Simulation summary

With LAK, we obtain for Al5Ga3Ge4O20 (No. 1) (remark: doubtful: it includes the strain energy of another functional's geometry) a mixing energy relative to Ga2GeO5 and Al2GeO5 in the Pnnm structure of 2.839 meV per atom.